DFT results

PET-OMat-S (machine-learned potential) run on Li5InP [P4/mmm] finished: unit cell volume (7 atoms) = 124.6 Å³
DFT-HSE06 run on MgCu2SiSTe3 [Cm] finished: unit cell volume = 407.1 Å³, number of atoms in the cell = 16